First-principles data

double perovskite Sr₂LuBiO₆; hybrid DFT (HSE06); magnetic moment: 0.00 μB per atom
Ti₆RhP₂ (space group P-62m); DFT (r2SCAN); real part of the relative permittivity at 633 nm: -4.0; imaginary part of the dielectric function at 633 nm: 26
CoNi₃Al₂ (space group Cm); EAM (force field) (remark: doubtful: it relaxed to a cell whose proportions differ from the given one's by over 8%); mean atomic volume: 12.6 Å3/atom
BaIrSiO6 (space group P312), +2% uniaxial strain along [11-20]; HSE03; largest local spin magnetic moment μ_spin: 1.347 μB; E_strain: 2.928 meV per atom; uniaxial stress (tension positive): 3.466 GPa
Zr4C2AsS (space group P-6m2); DFT (r2SCAN); ε_2^inter(0.5 eV): 24; ε_2^inter(0.75 eV): 20; ε_2^inter(1 eV): 24; ε_2^inter(1.25 eV): 24; ε_2^inter(1.5 eV): 20; ε_2^inter(2 eV): 12
Bi2O3(SeO4) (space group P1); DFT (r2SCAN); magnetic moment: 0.05 μB per atom
Ba2Sn3S8 (space group C2/m), at 300 K; r²SCAN+rVV10; κ_L along a in a single 100 nm grain: 1.4 W/(m·K); single-grain lattice thermal conductivity κ_l (b axis, 100 nm grain): 1.4 W/(m·K); c-axis lattice thermal conductivity of a single 100 nm grain: 1.8 W/(m·K)
Pm-3m YPd3(100) on Cmc21 Cs2S3(110); r²SCAN+rVV10; minimum interfacial distance: 2.28 Å; interfacial dipole shift: 1.68 eV